{"compound": "Zn₃S₂Te", "space_group": "No. 44", "method": "r2SCAN+SOC", "volume of the unit cell (Z = 2) [Å³]": 267.4, "volume per atom [Å³]": 22.28}
{"compound": "FeCo₃Au₃ intermetallic", "space_group": "No. 8", "method": "MACE-MPA-0 (machine-learned potential)", "conventional cell volume [Å³]": 202.3, "number of formula units Z": 2, "volume per atom [Å³]": 14.45}
{"compound": "lithium strontium copper oxide (LiSrCuO₂)", "space_group": "No. 91", "method": "r2SCAN meta-GGA", "unit cell volume [Å³]": 269.8, "number of formula units Z": 4, "volume per atom [Å³]": 13.49}
{"compound": "Lu2O2Se", "space_group": "P-3m1", "method": "r2SCAN meta-GGA", "unit-cell volume [Å³]": 81.01, "number of formula units Z": 1}
{"compound": "Ni2AuAl", "space_group": "P4/mmm", "method": "OFR2", "unit cell volume (Z = 1) [Å³]": 50.45}
{"compound": "CuMn₇(PO₄)₁₂", "space_group": "No. 1", "method": "r2SCAN+U", "volume of the unit cell [Å³]": 777.2, "number of formula units Z": 1}
{"compound": "Ca₂Ir₃Ga₅ intermetallic", "space_group": "No. 72", "method": "r2SCAN meta-GGA", "cell volume (40 atoms) [Å³]": 721.6, "volume per atom [Å³]": 18.04}
{"compound": "copper cobalt oxide (Cu₃Co₃O₈)", "space_group": "No. 115", "method": "r2SCAN meta-GGA", "unit cell volume [Å³]": 267.7, "number of atoms in the cell": 28, "volume per atom [Å³]": 9.560}